Task: estimate the derived from AMSET without the carriers' screening of phonons (r²SCAN's bands fitted to HSE06's, with spin-orbit coupling), and from the phonons' Boltzmann equation (r²SCAN) result for Ga2Cu2TeS3 (C2).
Answer: peak n-type ZT at 900 K with the lattice thermal conductivity scaled from 300 K 0.276

Q: What does derived from AMSET without the carriers' screening of phonons (r²SCAN's bands fitted to HSE06's, with spin-orbit coupling), and from the phonons' Boltzmann equation (r²SCAN) give for SnBe2GeP4 (I-4)?
A: The peak n-type ZT at 900 K with the lattice thermal conductivity scaled from 300 K is 0.32.